Simulation summary

Calculations on CrTa6C3S6 [No. 12] with r2SCAN yield an energy above hull of 7 meV/atom, a cohesive energy of 6.78 eV/atom, a states at Fermi level of 0.25 per eV per atom, an unenhanced Sommerfeld coefficient of 9.6 mJ/(mol K²), a density of 9.26 g/cm³ and a formation energy with spin-orbit coupling of -1.034 eV/atom. Calculations on Zr2Ir3Pt3 [No. 47] with r2SCAN yield an energy above hull of 19 meV/atom, a cohesive energy of 7.17 eV/atom, a states at Fermi level of 0.53 per eV per atom, an unenhanced Sommerfeld coefficient of 9.92 mJ/(mol K²), a density of 17.66 g/cm³ and a formation energy with spin-orbit coupling of -0.923 eV/atom. Calculations on DyRuSi [No. 62] with r2SCAN yield an energy above hull of 7 meV/atom, a states at Fermi level of 0.75 per eV per atom, an unenhanced Sommerfeld coefficient of 5.28 mJ/(mol K²) and a density of 9.12 g/cm³. Calculations on BaSrCu2Sn4 [No. 38] with r2SCAN yield an energy above hull of 15 meV/atom, a cohesive energy of 3.56 eV/atom, a states at Fermi level of 0.38 per eV per atom, an unenhanced Sommerfeld coefficient of 7.20 mJ/(mol K²), a density of 6.49 g/cm³ and a formation energy with spin-orbit coupling of -0.481 eV/atom.